Simulation summary

CdSiP2 in I-42d, +1.2% uniaxial strain along [110]
functional: LDA
energy relative to the unstrained structure: 0.978 meV per atom
axial stress under uniaxial loading (tensile positive): 1.288 GPa

In2GaAlN4 (indium gallium aluminum nitride) in Imm2, +2% (001) biaxial strain, out-of-plane dimension fixed
functional: GFN1-xTB (tight binding)
energy relative to the unstrained structure: 5.958 meV per atom
mean in-plane stress σ∥ (positive = tensile): 3.019 GPa

half-Heusler SnAuSc, -2% uniaxial deformation along [001]
functional: PBEsol
energy relative to the unstrained structure: 2.934 meV per atom
axial stress under uniaxial loading (tensile positive): -2.077 GPa

Zn3Cd4S5Te2 in R3m, ε_biax = -0.5% in the (0001) plane
functional: PBEsol
energy relative to the unstrained structure: 0.361 meV per atom
mean in-plane stress σ∥ (positive = tensile): -0.473 GPa